Task: estimate the r2SCAN meta-GGA result for interstitial O in Ti2Co3Si (space group P63/mmc).
Answer: binding energy of one added O atom 2.02 eV and volume that one added O atom takes up 10.9 Å³